Computed values

Lu2TaNbO8 in P-1 by DFT-PBEsol -> m_e* 3.63 m_e